We ran r2SCAN on Sn$_{5}$SiGe$_{6}$ [P31m] and found that its volume of the unit cell is 327.8 Å³, its number of atoms in the cell is 12 and its volume per atom is 27.32 Å³.
When BeZn$_{2}$SeTe$_{2}$ [Imm2] is calculated with PBEsol, the volume of the unit cell (12 atoms) is 286.7 Å³ and the volume per atom is 23.89 Å³.
When Cs$_{2}$LiRuC$_{6}$N$_{6}$ [Fm-3m] is calculated with r2SCAN, the volume of the unit cell (64 atoms) is 1228 Å³.
We ran PBE on PdNi$_{3}$Ge$_{2}$Si$_{2}$ [Pm] and found that its unit cell volume is 109.9 Å³ and its number of formula units Z is 1.
When Zr4CdAl2 [Cmmm] is calculated with r2SCAN, the unit cell volume (Z = 2) is 283.5 Å³ and the volume per atom is 20.25 Å³.
When Nb2NiGe2 [C2/m] is calculated with r2SCAN, the cell volume (20 atoms) is 302.6 Å³.
We ran HSE06 on MgAlGaHfO$_{6}$ [R3] and found that its unit cell volume (hexagonal axes) is 302.5 Å³ and its number of formula units Z is 3.
When InSiO$_{3}$ [P-31m] is calculated with SevenNet-l3i5 (machine-learned potential), the volume of the conventional unit cell (Z = 2) is 141.1 Å³.
We ran HSE06+D3 on orthorhombic zinc monoantimonide [Pbca] and found that its cell volume V (Z = 8) is 372.2 Å³.
When Si2CGe [Cm] is calculated with MACE-MPA-0 (machine-learned potential) (remark: doubtful: it relaxed to a cell whose proportions differ from the given one's by over 8%), the unit-cell volume (16 atoms) is 237.7 Å³.
When ScAl$_{31}$Sb$_{16}$P$_{16}$ [C2] is calculated with HSEsol, the volume of the conventional unit cell (128 atoms) is 3101 Å³ and the volume per atom is 24.23 Å³.
We ran PBEsol on V$_{2}$Co$_{2}$RhPt [Pm] (remark: doubtful: it relaxed to a cell whose proportions differ from the given one's by over 8%) and found that its cell volume V (Z = 1) is 73.58 Å³.
When CaMg$_{2}$As$_{2}$ [P-3m1] is calculated with PBE+D4, the volume of the unit cell is 116.8 Å³ and the number of formula units Z is 1.
We ran r2SCAN on ZnIn2Se4 [Amm2] and found that its volume of the conventional unit cell is 386.4 Å³, its number of atoms in the cell is 14 and its volume per atom is 27.60 Å³.
We ran MACE-MPA-0 (machine-learned potential) on VW$_{3}$Ge$_{4}$Si$_{4}$ [Imm2] and found that its unit cell volume (24 atoms) is 341.0 Å³.
When scandium(III) sulfate (Sc$_{2}$(SO$_{4}$)$_{3}$) [R-3c] is calculated with r2SCAN, the unit-cell volume (hexagonal axes, Z = 6) is 1515 Å³ and the volume per atom is 14.85 Å³.
When Na3MoF7 [Cm] is calculated with r2SCAN+U, the volume of the unit cell is 292.2 Å³, the number of atoms in the cell is 22 and the volume per atom is 13.28 Å³.
When MgRh2CuB [P4/mmm] is calculated with PBEsol, the conventional cell volume is 64.31 Å³ and the number of atoms in the cell is 5.
When HfZrCr$_{4}$ [F-43m] is calculated with SG4, the unit-cell volume (24 atoms) is 348.2 Å³ and the volume per atom is 14.51 Å³.
When Ti5CuGa4 [P4/mmm] is calculated with r2SCAN, the volume of the conventional unit cell is 152.0 Å³, the number of atoms in the cell is 10 and the volume per atom is 15.20 Å³.
When Pt$_{2}$Al$_{3}$ [P-3m1] is calculated with PBEsol, the volume of the conventional unit cell is 79.34 Å³ and the number of atoms in the cell is 5.
When rock salt scandium antimonide is calculated with PBE, the unit-cell volume is 204.3 Å³, the number of atoms in the cell is 8 and the volume per atom is 25.54 Å³.
When RbTaO2F2 [P4/mmm] is calculated with r2SCAN+rVV10, the unit-cell volume is 97.14 Å³, the number of atoms in the cell is 6 and the volume per atom is 16.19 Å³.
When Sc$_{2}$S$_{2}$Se [R3m] is calculated with HSE06+D3(BJ), the unit cell volume (hexagonal axes, 15 atoms) is 313.8 Å³.